Calculated properties

Crystal & Space group & Functional & Result \\
\hline
cubic RhPtNiGa & No. 216 & PET-OMat-S (machine-learned potential) & unit cell volume (16 atoms) 218.9 Å³; volume per atom 13.68 Å³ \\
cubic Y2CdO4 & No. 227 & r²SCAN & unit-cell volume (56 atoms) 864.6 Å³ \\
tetragonal rubidium zinc chloride & No. 139 & r²SCAN & volume of the unit cell 397.0 Å³; number of atoms in the cell 14 \\
monoclinic La3Al5TaO14 & No. 5 & r²SCAN & volume of the unit cell 584.7 Å³; number of atoms in the cell 46 \\
Cd2HgZnS3Se & Pm & MACE-MPA-0 (machine-learned potential) & unit cell volume 205.8 Å³; number of formula units Z 1 \\
tetragonal Zn2SiS4 & No. 121 & r²SCAN & unit cell volume (Z = 2) 289.5 Å³ \\
hexagonal Sr3SbBO3 & No. 194 & HSE06 & unit cell volume (16 atoms) 338.2 Å³; volume per atom 21.14 Å³ \\
trigonal FeC6Sn2N6 & No. 147 & r2SCAN+D3(BJ) & conventional cell volume (Z = 1) 235.1 Å³ \\